Calculated properties

1. melt-quenched amorphous cobalt-niobium-boron (65 at.% Co, 16 at.% Nb and 19 at.% B): DFT-r2SCAN (remark: a learned potential made the glass) constant-volume specific heat (harmonic approximation, 100 K) 0.209 J/g·K, constant-volume specific heat (harmonic approximation, 150 K) 0.292 J/g·K, constant-volume specific heat (harmonic approximation, 200 K) 0.341 J/g·K, constant-volume specific heat (harmonic approximation, 250 K) 0.372 J/g·K, constant-volume specific heat (harmonic approximation, 300 K) 0.392 J/g·K, constant-volume specific heat (harmonic approximation, 400 K) 0.415 J/g·K
2. glassy Si23.2Ba7.4B6.3O63.2: r²SCAN+rVV10 (remark: a learned potential made the glass) constant-volume specific heat (harmonic approximation, 500 K) 0.720 J/g·K, constant-volume specific heat (harmonic approximation, 600 K) 0.764 J/g·K